Simulation summary

formula, space group, case, functional, remark, result
AlZr3N2, P63/mmc, -, r2SCAN, -, D_calc 6.11 g cm⁻³; decomposition energy (negative if stable) 47 meV per atom; cohesive energy 6.48 eV atom⁻¹; N(EF) 0.39 per eV per atom
K2UI2Br4, C2/m, -, r2SCAN+U, -, total magnetic moment per atom 0.0 Bohr magnetons per atom
TlAcTa2O7, P4/mmm, -, r2SCAN, -, absolute value of eQV_zz/h at the tantalum nucleus 178 MHz; highest-frequency Ta NQR line 38.2 MHz
AgIn0.125Ga0.875Se2, I-42d, random alloy, r2SCAN+rVV10, -, energy of mixing 1.7 meV per atom; Ω (regular solution model) 0.062 eV per shared site; D_calc 5.70 g cm⁻³; relative volume deviation from Vegard's law -0.1 %
NiGa2Al6, P-62m, -, r2SCAN, -, occupation n_3d per Ni atom 8.9; occupied Ni 3d band center relative to the Fermi level -2.86 eV; occupation n_4s per Ga atom 1.0; occupied Ga 4s band center relative to the Fermi level -6.59 eV; occupation n_4p per Ga atom 2.4; occupied Ga 4p band center relative to the Fermi level -3.64 eV
AgBe2AlTe4(110), I-4, slab: large, the study of adsorption in HSE06 (starting from r2SCAN+rVV10's structures), -, CO adsorption energy (HSE06) -0.79 eV
MgZr(BO3)2, R-3, -, r2SCAN, -, first-neighbor distance r(B–O) 1.38 Å; first-neighbor distance r(Zr–O) 2.11 Å; first-neighbor distance r(Mg–O) 2.12 Å
C11H10Br2O2, P-1, -, r2SCAN+rVV10 shifted to the HSE06 gap, -, "refractive index at 589 nm for light polarized at 35° to b 1.63; refractive index (589 nm, 22° from c) 1.87; refractive index at 589 nm in a direction 37° from the a axis 1.92"
Ag3Ir on amorphous SiO2, -, -, r2SCAN with HSE06 band edges, a learned potential made the glass; doubtful, φBp 5.25 eV
NbPd14Au, P4/mmm, "neutral palladium vacancy defect (Vac_Pd) (site 1 of 5), supercell of 32 atoms", r2SCAN+SOC, -, density of states within about 0.4 eV of the Fermi energy 1.041 states/eV per atom
Yb2Pd3Ga9, C2/c, -, r2SCAN, -, 5d-projected local density of states at the Fermi level per eV per ytterbium atom 0.20; 4f-projected local density of states at the Fermi level per eV per ytterbium atom 0.51; 4d-projected local density of states at the Fermi level per eV per palladium atom 0.073; 4s-projected local density of states at the Fermi level per eV per gallium atom 0.019; 4p-projected local density of states at the Fermi level per eV per gallium atom 0.094
MnRh2Te2Se2, C2/m, -, r2SCAN, -, u_rms(Mn) along a at 298 K 0.098 Å; b-axis RMS displacement of Mn at 298 K 0.114 Å; rms displacement of Mn along c at 298 K 0.125 Å; u_rms(Rh) along a at 298 K 0.088 Å; b-axis RMS displacement of Rh at 298 K 0.074 Å; rms displacement of Rh along c at 298 K 0.073 Å